First-principles data

At the PBE level, MnHgTe2 (R3m, No. 160) (remark: not the ground state) shows a net moment of 4.95 μB/formula unit.
According to HSE06, ScInSe3 (R3m, No. 160) has a net moment per formula unit of 0.00 μB.
According to r2SCAN, MgZn7Se8 (F-43m) has a total spin moment of 0.00 μB/formula unit.
At the PBE level, WMo3Co4 (P-6m2, No. 187) (remark: another spin order may be lower) shows a magnetic moment per formula unit of 1.90 μB.
According to r2SCAN, MgZnSe2 (I-42d, No. 122) has a total magnetic moment per formula unit of 0.00 μB.
According to r2SCAN, LiMn3O6 (C2/m, No. 12) has a net moment per formula unit of 0.00 μB.
At the r²SCAN+rVV10 level, Ge5As4P25 (P1, No. 1) shows a net magnetic moment of 0.00 μB/formula unit.
According to r2SCAN, La2Ni15Cu2 (R-3m, No. 166) has a magnetic moment of 6.83 μB per formula unit.
According to r2SCAN, NiPtCuAl (P4/nmm, No. 129) has a total spin moment of 0.00 μB per formula unit.
At the PBE level, LiGaAl (Cmcm, No. 63) shows a total spin moment per formula unit of 0.00 μB.
At the r2SCAN level, YbGaH (Cmcm) shows a total magnetic moment per formula unit of 0.00 μB.
According to r2SCAN, La12Ni6Zn (Im-3, No. 204) has a net moment of 0.00 μB/formula unit.
At the r2SCAN level, Co2AlC (P4/mmm) shows a magnetic moment per formula unit of 0.00 μB.
According to HSE06, IrCu (Pm-3m) (remark: another spin order may be lower) has a total spin moment of 1.16 μB per formula unit.
According to PBEsol, CrNi5P (P4/mmm, No. 123) has a magnetic moment per formula unit of 3.01 μB.
According to PBE+U, Ca4NiMoO8 (Cmmm) has a total spin moment of 0.00 μB/formula unit.
According to r²SCAN+rVV10, C12H16Cu3N16O2 (C2/m) has a net magnetic moment of 0.00 μB per formula unit.
At the r2SCAN level, Bi2AlFeO6 (R3) (remark: other calculations of this phase find no net moment) shows a net magnetic moment of 4.95 μB/formula unit.
According to r2SCAN, Ti4MoSiSb2 (I4/mcm, No. 140) (remark: the magnetic order is undecided) has a total magnetic moment per formula unit of 0.54 μB.
At the HSE06+D3 level, Cs2K5SbTe2 (I4/mmm) shows a total magnetic moment of 0.00 μB per formula unit.
At the r2SCAN level, Hf2Zr2N3 (C2/m, No. 12) shows a magnetic moment of 0.00 μB per formula unit.
At the HSE06 level, Sr2CaBN3 (P4/mmm, No. 123) shows a magnetic moment of 0.00 μB/formula unit.
According to r²SCAN+rVV10, Li2MnS2 (I4/mmm, No. 139) has a total spin moment of 0.00 μB per formula unit.
At the PBE level, Zr3Ga2 (P4/mbm, No. 127) shows a net moment per formula unit of 0.00 μB.
According to revTPSS, C15 YIr2 has a net magnetic moment of 0.00 μB per formula unit.
According to HSE06, Mn2P2O7 (P2_1/c, No. 14) (remark: other calculations of this phase find no net moment) has a total spin moment of 10.00 μB/formula unit.
According to r²SCAN+rVV10, NiSnS (Pca2_1, No. 29) has a net magnetic moment of 0.00 μB per formula unit.
At the r2SCAN level, La2IrSi (Amm2, No. 38) shows a net moment per formula unit of 0.00 μB.
According to HSE06, CuGeON (Pmc2_1, No. 26) has a total magnetic moment per formula unit of 0.00 μB.
According to HISS, Mn2Fe3Rh2Ni3 (P4/mmm, No. 123) (remark: another spin order may be lower) has a magnetic moment of 20.43 μB per formula unit.
At the r2SCAN level, Dy2ZnSb4 (P-4m2) (remark: 4f moments left out) shows a magnetic moment per formula unit of 0.00 μB.
At the r²SCAN+rVV10 level, CaGaGe (P6_3/mmc, No. 194) shows a magnetic moment of 0.00 μB/formula unit.